DFT-r2SCAN gives BaVS3 (P21/c) a ρ_calc of 3.90 g cm⁻³, an E_coh of 4.67 eV atom⁻¹ and a N(EF) of 0.20 per eV per atom. In the lab, BaVS3 (hexagonal, P63/mmc) shows a density of 4.28 g/cm³ (X-ray diffraction). DFT-PBEsol predicts that MgHf3S6 (C2/m) has a ρ_calc of 6.25 g cm⁻³ and a N(EF) of 0.33 per eV per atom. DFT-r2SCAN predicts that ThReSi3 (I4mm) has a ρ_calc of 9.06 g cm⁻³, an E_coh of 5.97 eV atom⁻¹ and a N(EF) of 0.47 per eV per atom. DFT-r2SCAN gives CaSbO2Cl (Cmcm) a ρ_calc of 4.42 g cm⁻³, a ΔE vs. competing phases of -39 meV per atom and an E_coh of 4.60 eV atom⁻¹. DFT-r2SCAN gives Mg4VO5 (Immm) a ρ_calc of 4.02 g cm⁻³, a ΔE vs. competing phases of 11 meV per atom and an E_coh of 5.39 eV atom⁻¹. vdW-DF-cx predicts that TlBi2O4Br (P4/mmm) has a ρ_calc of 9.22 g cm⁻³ and a ΔE vs. competing phases of -1 meV per atom. DFT-r2SCAN predicts that CsSrHTe (P-6m2) has a ρ_calc of 4.16 g cm⁻³, a ΔE vs. competing phases of 131 meV per atom and an E_coh of 2.86 eV atom⁻¹. DFT-r2SCAN predicts that rhombohedral K2Sn2O3 (R-3m) has a ρ_calc of 4.05 g cm⁻³, a ΔE vs. competing phases of 5 meV per atom and an E_coh of 3.98 eV atom⁻¹. In the lab, K2Sn2O3 (R-3m) shows a density of 3.98 g/cm³ (rhombohedral). DFT-r2SCAN gives Cs2Nb2O3N2 (C2/m) a ρ_calc of 5.05 g cm⁻³, a ΔE vs. competing phases of 11 meV per atom and an E_coh of 5.55 eV atom⁻¹. r²SCAN+rVV10 gives Cs5V2Cl9 (F222) a ρ_calc of 3.52 g cm⁻³, a ΔE vs. competing phases of 65 meV per atom and an E_coh of 3.72 eV atom⁻¹. DFT-PBE predicts that Ba2PN3 (Cmcm) has a ρ_calc of 5.49 g cm⁻³, a ΔE vs. competing phases of 51 meV per atom and an E_coh of 4.65 eV atom⁻¹. DFT-r2SCAN predicts that ScAlC (Cmcm) has a ρ_calc of 3.06 g cm⁻³, an E_coh of 5.45 eV atom⁻¹ and a N(EF) of 0.24 per eV per atom.